{"compound": "orthorhombic Ba2MgO3", "space_group": "Immm", "method": "G0W0 with the Bethe-Salpeter equation (from r2SCAN)", "energy of the lowest direct exciton by G0W0 and the Bethe-Salpeter equation [eV]": 3.02, "calculated binding energy of the exciton that the optical gap counts [eV]": 0.40}